Calculations on vanadium incorporated on the titanium sublattice in orthorhombic ZnTiN2 (Pna21) (1-in-8 replacement) with r²SCAN+D3(BJ)-ATM yield a substitution energy E_sub of 1.80 eV. With r²SCAN+U, we obtain for trigonal NiGeF6 (P-31c) (temp. 600 K) a cubic anharmonic force as a percentage of the harmonic force at classical thermal displacements of 23, a Γ_4ph as a percentage of Γ_total for heat-carrying phonons of 14 and a tunnelling contribution as a percentage of thermal conductivity of 13.